Compound  Space group  Functional  Result
AuCuIn4  P4/mmm  r2SCAN  unit-cell volume (6 atoms) 133.6 Å³
CaIn3  Pm-3m  LDA  unit cell volume 95.76 Å³; number of formula units Z 1; volume per atom 23.94 Å³
AgHg₂AlS₄  I4̄2m, No. 121  HSE06  conventional cell volume (Z = 2) 377.4 Å³
LaY₃Ru  Cm, No. 8  r2SCAN  unit cell volume 588.2 Å³; number of formula units Z 4
CdI₃  C2, No. 5  r2SCAN+rVV10  unit-cell volume 656.8 Å³; number of formula units Z 4
Ba₂Ti₆O  P3̄m1, No. 164  PBEsol  unit cell volume (9 atoms) 189.8 Å³
SnPTe3  P-1  PET-OMAD-S (machine-learned potential)  conventional cell volume 587.1 Å³; number of formula units Z 4; volume per atom 29.36 Å³
V₈BC₁₃H₁₃Se₁₆  P3, No. 143  r2SCAN  unit cell volume 727.8 Å³; number of atoms in the cell 51